At the r²SCAN level, Cu3(TeO3)Cl3 (P-1) shows a volume of the unit cell of 353.0 Å³, a number of atoms in the cell of 20 and a volume per atom of 17.65 Å³.